Simulation summary

Meep, on r²SCAN gives ZrPdSb in Pnma (gap: HSE06) a mask ΔBF between two pitches of 6.4 nm and a dense-line contrast of the mask of 95.3 %.
an index that was given by hand gives Ir₅Se₈ in C2/m (gap: HSE06) (remark: with an index that was given by hand) a mask ΔBF between two pitches of 7.4 nm, a film thickness required to reach an optical density of 3 at 193 nm of 47 nm, a dense-line contrast of the mask of 93.5 %, a n_film(193 nm) of 1.70 and a film k at 193 nm of 2.30.
Meep, on r²SCAN with the gap of HSE06 gives Zn₂Sn₂Sb₃As in C2 (gap: HSE06) a mask ΔBF between two pitches of 12.9 nm and a dense-line contrast of the mask of 92.3 %.